DFT results

We ran r2SCAN+U on Al4V2O11 in P321 and found that its volume of the unit cell (Z = 1) is 189.7 Å³.
We ran AM05 on pyrite-type GeN2 and found that its volume of the conventional unit cell (Z = 4) is 104.1 Å³.
When Cd2Sn2S3Te in Pmmm is calculated with PBEsol, the volume of the conventional unit cell is 187.9 Å³ and the number of formula units Z is 1.
When CuCr2TeS2Cl in P4_1 is calculated with r2SCAN, the cell volume V (Z = 4) is 562.0 Å³.
We ran PBEsol on YSc3AlInN6 in Pmm2 and found that its unit cell volume (Z = 1) is 139.2 Å³.
We ran PET-OMAD-S (machine-learned potential) on In4AlN3Sb2 in Cm and found that its conventional cell volume is 395.3 Å³ and its number of atoms in the cell is 20.
We ran PBEsol on CrCo in Pnma and found that its cell volume V (8 atoms) is 84.31 Å³.
We ran PET-OMat-S (machine-learned potential) on Sr2ZrCrO6 in P4/mmm and found that its cell volume V is 132.0 Å³, its number of formula units Z is 1 and its volume per atom is 13.20 Å³.
We ran rVV10 on Hf5S5Se3Te2 in Cm and found that its cell volume is 762.9 Å³ and its number of atoms in the cell is 30.
When SrRh2SiGe in Cm is calculated with HISS, the volume of the conventional unit cell (Z = 6) is 546.1 Å³.
When Tl2HfTe3 in P2_1/m is calculated with r2SCAN+rVV10, the volume of the unit cell (Z = 2) is 395.4 Å³ and the volume per atom is 32.95 Å³.
We ran r2SCAN on RaBaZr2O6 in Fm-3m and found that its volume of the conventional unit cell is 603.6 Å³ and its number of atoms in the cell is 40.